{"formula": "perovskite KCuF₃", "sg": "I4/mcm, #140", "case": "at 300 K", "xc": "DFT-r2SCAN", "frequency below which heat is carried (50%) [cm-1]": 77, "frequency below which heat is carried (90%) [cm-1]": 300}
{"formula": "GaAl₇N₈", "sg": "Cm, #8", "case": "at 300 K", "xc": "DFT-r2SCAN", "frequency below which heat is carried (50%) [cm-1]": 106, "frequency below which heat is carried (90%) [cm-1]": 307}
{"formula": "Y₃In₅O₁₂", "sg": "Ia3̄d, #230", "case": "at 300 K", "xc": "DFT-r2SCAN", "frequency below which heat is carried (50%) [cm-1]": 42, "frequency below which heat is carried (90%) [cm-1]": 135}
{"formula": "BaSr4Te5", "sg": "I4/mmm", "case": "at 600 K", "xc": "r²SCAN+rVV10", "frequency below which heat is carried (50%) [cm-1]": 52, "frequency below which heat is carried (90%) [cm-1]": 85}
{"formula": "CdZnS₂", "sg": "Pna2₁, #33", "case": "at 300 K", "xc": "DFT-r2SCAN", "frequency below which heat is carried (50%) [cm-1]": 38, "frequency below which heat is carried (90%) [cm-1]": 77}
{"formula": "Ca₂GaRhO₅", "sg": "Cmc2₁, #36", "case": "at 600 K", "xc": "DFT-r2SCAN", "frequency below which heat is carried (50%) [cm-1]": 90, "frequency below which heat is carried (90%) [cm-1]": 264}
{"formula": "BiVO(PO₄)", "sg": "P1̄, #2", "case": "at 300 K", "xc": "r²SCAN+U", "frequency below which heat is carried (50%) [cm-1]": 43, "frequency below which heat is carried (90%) [cm-1]": 157}
{"formula": "AlVMoO7", "sg": "Pnma", "case": "at 300 K", "xc": "DFT-r2SCAN", "frequency below which heat is carried (50%) [cm-1]": 85, "frequency below which heat is carried (90%) [cm-1]": 337}
{"formula": "Cs₂SnAs₂O₆", "sg": "P3̄m1, #164", "case": "at 300 K", "xc": "DFT-r2SCAN", "frequency below which heat is carried (50%) [cm-1]": 81, "frequency below which heat is carried (90%) [cm-1]": 257}
{"formula": "YNi₂SbO₆", "sg": "R3, #146", "case": "at 600 K", "xc": "r²SCAN+U", "frequency below which heat is carried (50%) [cm-1]": 66, "frequency below which heat is carried (90%) [cm-1]": 143}
{"formula": "Sr₂SiSe₄", "sg": "Ama2, #40", "case": "at 300 K", "xc": "r²SCAN+rVV10", "frequency below which heat is carried (50%) [cm-1]": 33, "frequency below which heat is carried (90%) [cm-1]": 149}
{"formula": "BaRu₂O₆", "sg": "P3̄1m, #162", "case": "at 300 K", "xc": "DFT-r2SCAN", "frequency below which heat is carried (50%) [cm-1]": 69, "frequency below which heat is carried (90%) [cm-1]": 275}
{"formula": "NaTbSe₂", "sg": "R3̄m, #166", "case": "at 600 K", "xc": "r²SCAN+rVV10", "frequency below which heat is carried (50%) [cm-1]": 65, "frequency below which heat is carried (90%) [cm-1]": 132}
{"formula": "SrPd(SeO₃)₂", "sg": "C2/c, #15", "case": "at 300 K", "xc": "DFT-r2SCAN", "frequency below which heat is carried (50%) [cm-1]": 46, "frequency below which heat is carried (90%) [cm-1]": 174}
{"formula": "BaMgTe2O7", "sg": "Ama2", "case": "at 600 K", "xc": "DFT-r2SCAN", "frequency below which heat is carried (50%) [cm-1]": 58, "frequency below which heat is carried (90%) [cm-1]": 292}
{"formula": "melilite-type Y₂Be₂SiO₇", "case": "at 300 K", "xc": "DFT-r2SCAN", "frequency below which heat is carried (50%) [cm-1]": 73, "frequency below which heat is carried (90%) [cm-1]": 218}
{"formula": "Y3Au3Bi4", "sg": "I-43d", "case": "at 600 K", "xc": "r²SCAN+rVV10", "frequency below which heat is carried (50%) [cm-1]": 23, "frequency below which heat is carried (90%) [cm-1]": 51}
{"formula": "CaTi2SnO6", "sg": "Amm2", "case": "at 300 K", "xc": "DFT-r2SCAN", "frequency below which heat is carried (50%) [cm-1]": 69, "frequency below which heat is carried (90%) [cm-1]": 355}
{"formula": "CdBeO₂", "sg": "Pna2₁, #33", "case": "at 600 K", "xc": "DFT-r2SCAN", "frequency below which heat is carried (50%) [cm-1]": 63, "frequency below which heat is carried (90%) [cm-1]": 392}
{"formula": "Na₂Mg₂FeH₈", "sg": "Pbam, #55", "case": "at 300 K", "xc": "DFT-r2SCAN", "frequency below which heat is carried (50%) [cm-1]": 76, "frequency below which heat is carried (90%) [cm-1]": 227}
{"formula": "Zr₂Pt₂AlSb", "sg": "I4̄2d, #122", "case": "at 300 K", "xc": "DFT-r2SCAN", "frequency below which heat is carried (50%) [cm-1]": 51, "frequency below which heat is carried (90%) [cm-1]": 106}
{"formula": "defect chalcopyrite HgGa₂S₄", "case": "at 300 K", "xc": "DFT-r2SCAN", "frequency below which heat is carried (50%) [cm-1]": 26, "frequency below which heat is carried (90%) [cm-1]": 96}
{"formula": "Ca₂PtGaO₆", "sg": "P2₁/c, #14", "case": "at 300 K", "xc": "DFT-r2SCAN", "frequency below which heat is carried (50%) [cm-1]": 76, "frequency below which heat is carried (90%) [cm-1]": 177}
{"formula": "Bi₂In₃S₇", "sg": "Cmc2₁, #36", "case": "at 300 K", "xc": "r²SCAN+rVV10", "frequency below which heat is carried (50%) [cm-1]": 27, "frequency below which heat is carried (90%) [cm-1]": 100}
{"formula": "MnAsSe4", "sg": "C2/m", "case": "at 600 K", "xc": "r²SCAN+rVV10", "frequency below which heat is carried (50%) [cm-1]": 55, "frequency below which heat is carried (90%) [cm-1]": 113}
{"formula": "LaMoO₄", "sg": "C2/c, #15", "case": "at 300 K", "xc": "r²SCAN+U", "frequency below which heat is carried (50%) [cm-1]": 61, "frequency below which heat is carried (90%) [cm-1]": 329}
{"formula": "CaLu₂O₄", "sg": "Cmcm, #63", "case": "at 600 K", "xc": "DFT-r2SCAN", "frequency below which heat is carried (50%) [cm-1]": 71, "frequency below which heat is carried (90%) [cm-1]": 227}
{"formula": "MgTeO₄", "sg": "P2/c, #13", "case": "at 300 K", "xc": "DFT-r2SCAN", "frequency below which heat is carried (50%) [cm-1]": 83, "frequency below which heat is carried (90%) [cm-1]": 274}
{"formula": "Y₂OS₂", "sg": "P2₁/c, #14", "case": "at 600 K", "xc": "DFT-r2SCAN", "frequency below which heat is carried (50%) [cm-1]": 55, "frequency below which heat is carried (90%) [cm-1]": 170}
{"formula": "CuNiFe₄O₈", "sg": "C2/m, #12", "case": "at 600 K", "xc": "r²SCAN+U", "frequency below which heat is carried (50%) [cm-1]": 71, "frequency below which heat is carried (90%) [cm-1]": 189}
{"formula": "InAlWO6", "sg": "P-31c", "case": "at 300 K", "xc": "DFT-r2SCAN", "frequency below which heat is carried (50%) [cm-1]": 71, "frequency below which heat is carried (90%) [cm-1]": 178}
{"formula": "NaGeNbO5", "sg": "P21/c", "case": "at 600 K", "xc": "DFT-r2SCAN", "frequency below which heat is carried (50%) [cm-1]": 59, "frequency below which heat is carried (90%) [cm-1]": 395}